Calculated properties

We ran DFT-r2SCAN on Fe3ErGe2 (space group P6_3/mmc, #194) and found that its volume of the conventional unit cell is 187.4 Å³, its number of formula units Z is 2 and its volume per atom is 15.62 Å³.
When PdHfSe4 (space group P2/m, #10) is calculated with vdW-DF, the volume of the conventional unit cell (6 atoms) is 158.7 Å³ and the volume per atom is 26.46 Å³.
When Cu5CaAs4 (space group P-3m1, #164) is calculated with DFT-PBEsol, the volume of the conventional unit cell (10 atoms) is 169.9 Å³.
When IrSr2O3 (space group Immm, #71) is calculated with DFT-r2SCAN, the volume of the conventional unit cell (12 atoms) is 181.7 Å³.
When InCuTe2 (space group C2/m, #12) is calculated with DFT-PBE, the volume of the conventional unit cell (8 atoms) is 203.1 Å³.
We ran PET-OMat-S (machine-learned potential) on Ga3MgCa (space group I-4m2, #119) and found that its volume of the conventional unit cell (10 atoms) is 213.1 Å³.
We ran DFT-r2SCAN on CrLuF5 (space group P4/mmm, #123) and found that its volume of the conventional unit cell (Z = 1) is 140.3 Å³.
When AgCaCl4 (space group I4/mcm, #140) is calculated with SevenNet-l3i5 (machine-learned potential), the volume of the conventional unit cell (Z = 4) is 601.4 Å³.
When Co2Na2GeO6 (space group C2/m, #12) is calculated with DFT-r2SCAN, the volume of the conventional unit cell is 225.9 Å³ and the number of atoms in the cell is 22.
When NiInGe (space group F-43m) is calculated with LAK, the volume of the conventional unit cell is 219.6 Å³, the number of atoms in the cell is 12 and the volume per atom is 18.30 Å³.
When MnLuO3 (space group P6_3cm, #185) is calculated with rVV10, the volume of the conventional unit cell (Z = 6) is 367.5 Å³.
When Na2BiAsO7C (space group P2_1/m, #11) is calculated with DFT-r2SCAN, the volume of the conventional unit cell is 361.7 Å³, the number of atoms in the cell is 24 and the volume per atom is 15.07 Å³.